First-principles data

compound; symmetry; theory; result
C6 La1; P6/mmm, No. 191; PBEsol; conventional cell volume (7 atoms) 77.28 Å³
Cs3 O14 Ta5; P31m, No. 157; r2SCAN; conventional cell volume (22 atoms) 422.2 Å³
CClN; I4mm; HSE06+D3; "conventional cell volume 148.1 Å³; number of atoms in the cell 6"
C3 Si2 Ta1; P3m1, No. 156; r2SCAN+SOC; conventional cell volume (6 atoms) 69.72 Å³
Ge2 Pd2 Sr1; I4/mmm, No. 139; PBE; conventional cell volume (Z = 2) 204.8 Å³
Cd2 Po1 S1; I-42d, No. 122; PET-MAD-S 1.6 (machine-learned potential); "conventional cell volume (16 atoms) 497.0 Å³; volume per atom 31.06 Å³"
Cl5 Na1 Ti1; P1, No. 1; r2SCAN; conventional cell volume (Z = 2) 430.2 Å³
K1 Na1 Pd1 Te2; Cmc21, No. 36; r2SCAN+rVV10; "conventional cell volume 592.6 Å³; number of formula units Z 4"
inverse perovskite Ba3PbO; -; r2SCAN; conventional cell volume (Z = 1) 165.4 Å³
Al1 Cs1 F4; P-62m, No. 189; r2SCAN; conventional cell volume (18 atoms) 288.5 Å³
Mg2 O7 Sb2; C2/m, No. 12; LDA; conventional cell volume (Z = 2) 296.6 Å³
Cs2P2SO5; Imm2; r2SCAN; conventional cell volume (20 atoms) 475.1 Å³